Calculated properties

We ran r2SCAN on trigonal La2Ag2GeSi (space group P3m1, No. 156) and found that its formation energy from the elements is -0.67 eV atom⁻¹.